formula, symmetry, system, functional, result
(MnxCr1−x)2B (x = 0.75), I4/mcm, substitutionally disordered alloy, r²SCAN, mean sizes of spin moments in atomic spheres (Cr) 1.19 μB; mean sizes of spin moments in atomic spheres (Mn) 2.07 μB
CaVxZr1−xO3 (x = 0.875), Pnma, substitutionally disordered alloy, r2SCAN+U, mean sizes of spin moments in atomic spheres (V) 0.76 μB
FexAl1−xF3 (x = 0.75), R-3c, substitutionally disordered alloy, r2SCAN+U, mean sizes of spin moments in atomic spheres (Fe) 4.08 μB